[LDA] CGeSi6 (space group R3m): cell volume (hexagonal axes) = 427.4 Å³, number of formula units Z = 3
[r2SCAN] Al3Ge3Hf2 (space group P-4m2): unit cell volume = 135.8 Å³, number of formula units Z = 1
[OFR2] Fe3HfTa2 (space group P4/mmm): unit cell volume (6 atoms) = 85.99 Å³
[r²SCAN+rVV10] Cr2SSe3 (space group Pm): unit-cell volume (6 atoms) = 117.5 Å³, volume per atom = 19.58 Å³
[PBE+D3] Cu2La (space group P6/mmm): cell volume (3 atoms) = 59.58 Å³
[r²SCAN+SOC] Lu2Se3 (space group P21/m): volume of the conventional unit cell = 248.7 Å³, number of atoms in the cell = 10
[r²SCAN+SOC] Ti5WC3 (space group P3m1): volume of the conventional unit cell (Z = 1) = 116.6 Å³
[PBE+U] BaCs4F12Ni3 (space group R-3m): unit cell volume (hexagonal axes, 60 atoms) = 1152 Å³